intermetallic ZrNbNi₆ (P-6m2); DFT-r2SCAN; energy above hull: 13 meV/atom; cohesive energy: 5.35 eV/atom; states at Fermi level: 0.54 per eV per atom; unenhanced Sommerfeld coefficient: 10.24 mJ/(mol K²); density: 8.98 g/cm³
Rh5In4Ga (P4/mmm); DFT-r2SCAN; energy above hull: 6 meV/atom; cohesive energy: 4.52 eV/atom; states at Fermi level: 0.29 per eV per atom; unenhanced Sommerfeld coefficient: 6.9 mJ/(mol K²); density: 10.92 g/cm³
vanadium oxide (VO₂) (P-1); r²SCAN+U; vibrational entropy (50 K): 1.8 J/(mol K); vibrational entropy (100 K): 9.3 J/(mol K); vibrational entropy (200 K): 29.4 J/(mol K); vibrational entropy (298 K): 48.6 J/(mol K); vibrational entropy (600 K): 92.1 J/(mol K); vibrational entropy (1000 K): 128.1 J/(mol K) [experimental value: VO2 (P21/c): standard entropy = 51 J/(mol K) (298 K)]
intermetallic Yb₆Cu₂₃ (Fm-3m); DFT-r2SCAN; energy above hull: 33 meV/atom; cohesive energy: 3.65 eV/atom; states at Fermi level: 0.56 per eV per atom; unenhanced Sommerfeld coefficient: 38.6 mJ/(mol K²); density: 9.59 g/cm³; formation energy with spin-orbit coupling: -0.161 eV/atom